orthorhombic Cu2ZnF6 (#58) by r2SCAN+U -> unit cell volume 214.7 Å³, number of formula units Z 2
rhombohedral Ag4Zn4Pt3O12 (#160) by HSE06 -> unit cell volume (hexagonal axes, Z = 3) 909.4 Å³
tetragonal ZrTi2CuN (#123) by r²SCAN -> unit cell volume (5 atoms) 73.19 Å³, volume per atom 14.64 Å³
tetragonal Nb4CuGa (#97) by PBEsol -> unit cell volume 194.2 Å³, number of formula units Z 2
trigonal Ta2W3Mo4 (#164) by PET-OMat-S (machine-learned potential) -> unit cell volume 147.2 Å³, number of atoms in the cell 9
NiSn2P3 (Cm) by SCAN -> unit cell volume 522.2 Å³, number of atoms in the cell 24
RbSn2Br5 (I4/mcm) by PBE -> unit cell volume 1131 Å³, number of atoms in the cell 32, volume per atom 35.35 Å³
hexagonal zirconium(III) iodide (#190) by r2SCAN+D4 -> unit cell volume (Z = 4) 606.6 Å³
monoclinic HfPt2NiSi4 (#6) by PET-OMat-S (machine-learned potential) -> unit cell volume 124.0 Å³, number of atoms in the cell 8
orthorhombic antimony mononitride (#36) by r2SCAN+rVV10 -> unit cell volume (Z = 4) 147.5 Å³
SrIr6Si4 (P-6m2) by r²SCAN -> unit cell volume 164.3 Å³, number of formula units Z 1, volume per atom 14.94 Å³
orthorhombic Ga3As2SCl (#31) by vdW-DF3-opt2 -> unit cell volume (14 atoms) 336.8 Å³